Calculated properties

At the LDA level, KNa2AuSe2 [Pnnm] shows a cell volume V (Z = 2) of 296.7 Å³ and a volume per atom of 24.72 Å³.
According to r²SCAN, AuBi3 [Fm-3m] has a unit cell volume of 445.1 Å³ and a number of formula units Z of 4.
According to r2SCAN+SOC, trigonal Nb₂ZrCN₂ [No. 156] has a cell volume of 68.31 Å³ and a number of formula units Z of 1.
According to LDA, ZnIn2GeO6 [R3] has a conventional cell volume (hexagonal axes) of 328.6 Å³ and a number of atoms in the cell of 30.
At the HSE06 level, triclinic RbHSO₃ [No. 2] shows a volume of the unit cell of 188.9 Å³, a number of atoms in the cell of 12 and a volume per atom of 15.74 Å³.
According to r2SCAN+U, Na2CrH2F8 [C2/m] has a unit cell volume of 281.3 Å³ and a number of atoms in the cell of 26.
According to LDA, trigonal GaAl₃B₂N₆ [No. 156] has a unit cell volume (12 atoms) of 108.6 Å³.
According to r2SCAN+rVV10, tetragonal NaAlTe₂ [No. 140] has a cell volume V (16 atoms) of 458.7 Å³.